| Compound | Symmetry | System | Theory | Result |
|---|---|---|---|---|
| NiCu7 | Fm-3m | - | r2SCAN meta-GGA | electron–phonon coupling constant λ 0.09; proportion of the total e-ph coupling strength λ carried by the three lowest-lying branches 19 %; Tc 0.00 K; anisotropic Tc 0.00 K; renormalized Sommerfeld coefficient γ0(1 + λep) 6.1 mJ/(K² mol of formula units); total DOS at the Fermi level (both spins) 0.30 per eV per atom |
| (010) Li2CdSiO4 surface | Pmn21 | Li2O2 termination above O | r2SCAN meta-GGA | calculated band gap energy at the crystal face 3.32 eV |